Calculated properties

According to r²SCAN, DyGdC4 in No. 65 has a cell volume (12 atoms) of 169.6 Å³.
At the PET-MAD-S 1.6 (machine-learned potential) level, TiTaSi2 in R-3m shows a cell volume (hexagonal axes, Z = 3) of 197.7 Å³.
According to SCAN, ferroelectric LiTaO3 in R3c has a cell volume (hexagonal axes) of 313.9 Å³ and a number of formula units Z of 6.
According to r²SCAN+rVV10, NiMg3S4 in No. 221 has a cell volume of 132.6 Å³ and a number of atoms in the cell of 8.
At the BLYP level, AlC in No. 194 shows a cell volume (Z = 2) of 48.24 Å³.
According to GFN1-xTB (tight binding), Ti6C5N in No. 12 has a cell volume of 233.1 Å³ and a number of atoms in the cell of 24.
At the GGA-PBEsol level, BaCaPtGa in R3m shows a cell volume (hexagonal axes, 12 atoms) of 382.5 Å³.
According to PET-OMAD-S (machine-learned potential), ZnLiPtPd in No. 139 has a cell volume of 210.2 Å³ and a number of atoms in the cell of 16.
At the DFT-LDA level, Ge5Se4Te in No. 12 shows a cell volume of 449.1 Å³ and a number of formula units Z of 2.
According to r²SCAN, Zn5Ni4Ta in No. 123 has a cell volume (10 atoms) of 124.0 Å³.
At the r²SCAN level, Hg2KF5 in No. 71 shows a cell volume of 247.5 Å³ and a number of formula units Z of 2.
According to GGA-PBE, MoC2 in No. 139 has a cell volume of 55.92 Å³ and a number of atoms in the cell of 6.